Calculated properties

Q: What does r2SCAN meta-GGA give for cubic PtNiMg₂ [Fm3̄m, #225]?
A: The unscreened Drude plasma frequency ħω_p is 4.56 eV, the lowest plasmon frequency is 14.98 eV, the localized surface plasmon resonance quality factor −ε1/ε2 at 633 nm is 0.76, the solar-weighted absorptance of an optically thick sample is 30 %, the light transmittance τv of a 10 nm layer is 30 % and the average interband ε₂ between 800 and 2500 nm is 58.

Task: estimate the DFT (PBEsol) result for orthorhombic Pt₄MoNb [Pmmm, #47].
Answer: ΔEf -0.6 eV atom⁻¹

Q: What does DFT (PBEsol) give for rhombohedral Al₅In₂Sb₇ [R3m, #160]?
A: The electron effective mass is 0.08 m_e.

Q: What does DFT (PBEsol) give for the (110) full-Heusler SnNi₂Zr surface (4.4 Å thin film)?
A: The electron work function is 4.1 eV.

Q: What does r2SCAN+rVV10 give for PdC4N2H6Br2 [P21/c]?
A: The C46 is -0.6 GPa.

Q: What does r2SCAN meta-GGA give for Sc4GaC2S [P-6m2]?
A: The number of 2p electrons per carbon atom in filled states is 3.5, the occupied C 2p band center relative to the Fermi level is -1.63 eV, the number of 3p electrons per sulfur atom in filled states is 4.8 and the occupied S 3p band center relative to the Fermi level is -3.69 eV.

Task: estimate the r2SCAN + SOC result for electron carriers in monoclinic Na₂CS₃ [C2/c, #15].
Answer: Seebeck coefficient α for a doping density of 1e+18/cm³ at 300 K -561 uV/K, Seebeck coefficient α for a doping density of 1e+19/cm³ at 300 K -364 uV/K, Seebeck coefficient α for a doping density of 1e+20/cm³ at 300 K -177 uV/K and Seebeck coefficient α for a doping density of 1e+21/cm³ at 300 K -45 uV/K

Q: What does r2SCAN+rVV10 shifted to the HSE06 gap give for C22H24N4NiO8 [P-1]?
A: The static index of refraction (electronic only) is 1.77, the high-frequency relative permittivity is 3.14, the refractive index at 589 nm is 1.82, the birefringence Δn at long wavelengths is 0.335, the birefringence Δn at 589 nm is 0.391 and the Abbe's number is 20.

Task: estimate the r2SCAN+rVV10 with HSE06 band edges result for tetragonal CdZnTe₂ (112) [zincblende (110)] grown on zinc-blende ZnTe (110) (remark: not checked against measurements).
Answer: valence band offset (CdZnTe₂ relative to ZnTe) 0.03 eV and conduction band offset (CdZnTe₂ relative to ZnTe) -0.48 eV

Q: What does r2SCAN+rVV10 give for cubic PuTe [Fm3̄m, #225]?
A: The real permittivity ε′ at 633 nm is 2.0 and the Im(ε) at 633 nm is 5.3.

Task: estimate the r2SCAN meta-GGA result for hexagonal Sc₄CuN₃ [P6₃/mmc, #194].
Answer: volume 13 Å³/atom

Q: What does PBEsol+DMFT give for γ-Ni₂SiO₄?
A: The largest long-lived d-shell local moment in the paramagnetic state is 1.876 Bohr magnetons and the largest instantaneous d-shell magnetic moment is 1.909 Bohr magnetons.

Q: What does r2SCAN + SOC give for La3O3(PO4) [C2/m]?
A: The r2SCAN+SOC band gap is 4.50 eV.

Task: estimate the r2SCAN meta-GGA result for V_Cl migration in KCl (q = +1).
Answer: energy barrier of the shortest elementary jump (4.45 Å) 0.69 eV

Q: What does r2SCAN+rVV10 give for monoclinic C₈H₉NO₂ [P2₁/c, #14]?
A: The average Bader volume of C is 9.7 Å^3, the average Bader volume of H is 5.5 Å^3, the average Bader volume of O is 15.3 Å^3 and the average Bader volume of N is 13.5 Å^3.

Q: What does r2SCAN meta-GGA give for Mg6PdGa3 [P21/m]?
A: The product of resistivity and electron mean free path along the least favourable axis is 23.8 ×10⁻¹⁶ Ω m².

Q: What does DFT (PBEsol) give for tetragonal MoTaN [P4/nmm, #129]?
A: The shear modulus is 185 GPa and the Young's modulus E is 466 GPa.

Q: What does r2SCAN meta-GGA give for the (101̄) monoclinic AuTlS surface [C2/m, #12]?
A: The surface energy σ is 0.2 J/m2.

Task: estimate the r2SCAN+rVV10 with HSE06 band edges result for Fm-3m Pt(111) on P63/mmc WSe2(0001) (remark: this method failed a lab check: a barrier's change between two metals on one substrate).
Answer: Schottky barrier Φn 0.879 eV and Schottky barrier Φp 0.537 eV

Task: estimate the r2SCAN+rVV10 result for Ba3Au3Zn [Cmcm].
Answer: volume 30 Å³/atom

Task: estimate the r2SCAN meta-GGA result for trigonal Co₂FeTi₃ [P3̄m1, #164].
Answer: average Bader volume of Ti 9.9 Å^3, average Bader volume of Fe 16.8 Å^3 and average Bader volume of Co 16.6 Å^3

Task: estimate the r2SCAN meta-GGA result for rhombohedral AlYS₃ [R3̄, #148].
Answer: bulk modulus B 88 GPa

Task: estimate the r2SCAN meta-GGA result for tetragonal Ru₂SmGe₂ [I4/mmm, #139].
Answer: unscreened Drude plasma frequency ħω_p 4.45 eV, lowest bare plasma energy over all polarisations 3.74 eV, lowest plasmon frequency 15.26 eV, solar-weighted absorptance of an optically thick sample 50 %, light transmittance τv of a 10 nm layer 30 % and width of the photon-energy range with hyperbolic dispersion 0.00 eV

Task: estimate the r2SCAN meta-GGA result for NbNiRuZn [F-43m].
Answer: magnetization M 0.2 μ_B/atom

Task: estimate the r2SCAN meta-GGA result for orthorhombic Zn₃AuNi₂ZrHf₂ [Amm2, #38].
Answer: EFG Vzz (Zr) 2.89 ×10²¹ V/m² and Zr-site field-gradient asymmetry parameter 0.24

Task: estimate the r2SCAN meta-GGA result for cubic SnZnTi₆ [Pm3̄, #200].
Answer: magnitude of the Zn quadrupole coupling constant 0.696 MHz, highest Zn NQR frequency 0.188 MHz, EFG Vzz (Sn) -0.46 ×10²¹ V/m² and Sn-site field-gradient asymmetry parameter 0.71

Q: What does r2SCAN+rVV10 give for orthorhombic InCdBiS₄ [Imma, #74]?
A: The energy above the convex hull is 39 meV per atom, the cohesive energy is 3.34 eV atom⁻¹, the ρ is 5.40 g/cc and the formation energy per atom including spin-orbit coupling is -0.594 eV atom⁻¹.

Q: What does r2SCAN+rVV10 give for orthorhombic Y₇SbSe₅ [Cmcm, #63]?
A: The average Bader charge of Y is 1.51 e, the average Bader charge of Sb is -2.26 e and the average Bader charge of Se is -1.67 e.

In the lab, CrB (orthorhombic, Bf type, Cmcm) shows a band gap of 0 eV (metallic, no gap).
Task: estimate the r2SCAN+DMFT at 600 K with a fixed double counting, paramagnetic result for orthorhombic CrB (double counting: fixed, bands: r2scan, kelvin: 600).
Answer: DMFT gap in the paramagnetic phase 0.0 eV, m*/m_DFT from DMFT 1.28, γ per formula unit (DMFT) 3.7 mJ/(mol K²), largest long-time local moment (z component, paramagnetic DMFT) 0.19 Bohr magnetons and largest single-axis instantaneous local moment from dynamical mean-field theory 1.85 Bohr magnetons

Q: What does HSE06 hybrid DFT give for LiZnPO4·H2O [Pca21]?
A: The calculated Eg^dir is 6.49 eV and the calculated band-gap energy (incl. SOC) is 6.42 eV.

Task: estimate the r2SCAN+SOC result for ZrFe2Sn [Fm-3m] (on the lattice of ZrRu2Sn).
Answer: calculated bandgap energy 0.0 eV

Q: What does r2SCAN+rVV10 give for orthorhombic Ge₃SiTe₄ [Pmn2₁, #31]?
A: The ρ is 5.99 g/cc.